DFT results

formula, space group, functional, result
tetragonal Pd₅Ag₂Sb, I4/mmm, r2SCAN, unit cell volume (16 atoms) 257.6 Å³
Ti6BSi2, P-62m, PET-OMAD-S (machine-learned potential), unit cell volume 128.5 Å³; number of formula units Z 1; volume per atom 14.28 Å³